Within r2SCAN+U+rVV10, TlBiMn2Cl8 (P-1) is found to have a minimum Mn–Cl interatomic distance of 2.42 Å, a minimum Bi–Cl interatomic distance of 2.70 Å and a minimum Tl–Cl interatomic distance of 3.08 Å.
LiCaSb (Pnma) was studied in r2SCAN + SOC (remark: The undoped crystal's own electrons and holes change the coefficient by 10 μV/K or more up to 10¹⁸ per cm³ at 900 K, and the second set's often at heavier doping and lower temperature too. Those values hang on the gap, and on giving electrons and holes the same relaxation time. r2SCAN usually makes a gap too narrow. HSE06 gives these bands a gap of 1.06 eV), where its undoped thermopower at 600 K with ∇T along a equals 542 uV/K, its undoped thermopower at 900 K with ∇T along a equals 348 uV/K, its thermoelectric power of the undoped crystal parallel to the b axis at 600 K equals -259 uV/K and its thermoelectric power of the undoped crystal parallel to the b axis at 900 K equals -174 uV/K.
Within r2SCAN+rVV10, the Pd7Se2(001)/Ac(110) interface is found to have a shortest interatomic distance across the interface of 2.74 Å and a ΔΦ (Pd7Se2 relative to Ac) of 2.10 eV.
Within r2SCAN+rVV10, Sr6RhPd (Amm2) is found to have an atomic volume of 37.6 Å³ per atom.
Within DFT (r2SCAN), Al2CS (I-42d) is found to have a static k value of 9.9.
Within HSE06 + SOC, holes in Rb2KYF6 (P21/c) (remark: The holes are so heavy that they may hop rather than move in bands, which the calculation assumes) is found to have a maximum S²σ/τ at 300 K of 3.0 ×10¹⁰ W/(m K² s), a maximum S²σ/τ at 600 K of 3.3 ×10¹⁰ W/(m K² s) and a maximum S²σ/τ at 900 K of 3.4 ×10¹⁰ W/(m K² s).
Within r2SCAN+U, Mn6O5F7 (P1) is found to have a magnetization M of 1.39 μ_B/atom.
Within DFT (PBEsol), MnGa2SbO8 (Cmmm) (external pressure of 15 GPa) is found to have a magnetization M of 0.17 μ_B/atom.
Hg5CrO6 (C2/c) was studied in r2SCAN+U, where its electron DOS effective mass equals 0.57 m0, its 300 K effective density of conduction-band states NC equals 1.1e+19 per cm³, its splitting between the lowest and second-lowest conduction bands equals 0.60 eV, its hole effective mass equals 1.7 m0, its hole DOS effective mass equals 2.2 m0 and its effective valence band density of states (300 K) equals 8.2e+19 per cm³.
Neutral antisite titanium on the aluminum sublattice in Ti3AlCN MAX phase (P-3m1) (48-site supercell, all Δμ = 0 relative to the elemental phases) was studied in optPBE-vdW (remark: doubtful: it includes the strain energy of another functional's geometry), where its defect formation energy equals 1.07 eV.
PtAlTaO6 (P4_2nm) was studied in DFT (r2SCAN), where its ΔHf equals -2.32 eV/atom.
YCmO4 (R-3m) was studied in DFT (r2SCAN), where its perceptual lightness L* equals 59, its CIE a* equals 0.00, its b* equals 25 and its CIE 1976 a,b chroma equals 25.
The oxygen vacancy in breyite (CaSiO3) (Wyckoff 2i, x = 0.41, y = 0.38, z = 0.41, growth conditions giving the defect its lowest formation energy) was studied in r2SCAN with HSE06 band edges (remark: further charges may be stable), where its defect formation energy of the +2 charge state for EF at the valence band edge equals -5.09 eV, its defect formation energy of the +1 charge state for EF at the valence band edge equals -1.78 eV and its defect formation energy of the 0 charge state for EF at the valence band edge equals 1.31 eV.
L12 Pt3In (Pm-3m) was studied in AM05, where its softest optical mode frequency at q = 0 (negative if unstable) equals 105.6 cm-1.
Y2Pd4Pt2B (I4/mmm) was studied in DFT (r2SCAN), where its reflectivity at 450 nm equals 54 %, its reflectivity at 550 nm equals 53 %, its reflectivity at 633 nm equals 52 % and its reflectivity at 650 nm equals 52 %.
PtSnSi (R-3m) was studied in DFT (r2SCAN), where its spectral width of the hyperbolic regime equals 0.00 eV and its avg. Im ε_inter for λ from 800 to 2500 nm equals 40.
Pt2ScO6 (P-31m) was studied in DFT (r2SCAN), where its shear modulus G equals 73.1 GPa, its elastic modulus (E) equals 194 GPa, its Poisson's coefficient ν equals 0.33, its ρ_calc equals 8.62 g/cm3, its modulus of hydrostatic compression equals 174 GPa and its universal anisotropy index A^U equals 0.64.
Within DFT (r2SCAN), CaCuP (I4_1md) is found to have a T_lum (film thickness 10 nm) of 28 %, a spectral width of the hyperbolic regime of 0.02 eV and an avg. Im ε_inter for λ from 800 to 2500 nm of 0.66.
Ta2MoTc2 (Cmmm) was studied in DFT (r2SCAN), where its r2SCAN electron-phonon resistivity at 300 K in the lowest-resistivity direction equals 4.89 micro-ohm cm, its ρ_max/ρ_min over crystal directions in r2SCAN equals 1.53, its phonon contribution to the electrical resistivity at 77 K (Ziman formula) equals 0.66 micro-ohm cm, its phonon-limited (1/ρ)(dρ/dT) at T = 300 K from r2SCAN equals 0.378 % per K, its τ_Drude (300 K, r2SCAN) equals 33.6 fs and its intraband plasma energy at the r2SCAN level equals 5.11 eV.
V6Rh5Pd (Pm) was studied in DFT (r2SCAN), where its mean V Bader volume equals 9.8 Å^3, its mean Rh Bader volume equals 17.3 Å^3 and its mean Pd Bader volume equals 17.2 Å^3.
Within DFT (r2SCAN), NaWSbO6 (Imma) is found to have a W 5d orbital occupancy per atom of 3.0, an occupied W 5d band centre relative to the VBM of -4.13 eV, a Sb 5s orbital occupancy per atom of 0.6, an occupied Sb 5s band centre relative to the VBM of -8.10 eV, a Sb 5p orbital occupancy per atom of 1.0 and an occupied Sb 5p band centre relative to the VBM of -4.74 eV.
La2YMg5 (I4/mmm) was studied in DFT (r2SCAN), where its unscreened Drude plasma energy equals 2.92 eV, its minimum principal-axis bare plasma energy ħω_p,min equals 2.43 eV, its lowest plasmon energy ħω_pl equals 10.89 eV, its −ε1/ε2 at 633 nm equals 0.25, its opaque-surface solar absorptance α_sol equals 38 % and its T_lum (film thickness 10 nm) equals 23 %.
Ag2Te2S (C2/m) was studied in r2SCAN+rVV10, where its unscreened Drude plasma energy equals 3.26 eV, its minimum principal-axis bare plasma energy ħω_p,min equals 2.65 eV, its opaque-surface solar absorptance α_sol equals 60 % and its avg. Im ε_inter for λ from 800 to 2500 nm equals 9.0.
GdNiSb (F-43m) was studied in DFT (r2SCAN), where its bulk elastic modulus equals 95 GPa.